First-principles data

According to r²SCAN, HSr9Tl4 [I4/m, #87] has a field gradient Vzz (Tl) of -20.4 ×10²¹ V/m², a field gradient's asymmetry (Tl) of 1 and a field gradient Vzz (H) of 0.01 ×10²¹ V/m².
According to r2SCAN+U+rVV10, Br6In2MnPb [P21/c, #14] has a largest spin moment within a sphere of 4.55 μB and a best other order less best altermagnet of -1.4 meV per magnetic atom.
According to r²SCAN, Ag3MgSr2 [Fmmm, #69] has an electrons per atom (filled shells, Ag 4d) of 9.9 and a band centre from the Fermi level (filled shells, Ag 4d) of -4.98 eV.
At the PBE0 level, spessartine garnet Al2Mn3O12Si3 shows a spin moment of Mn of 4.36 μB.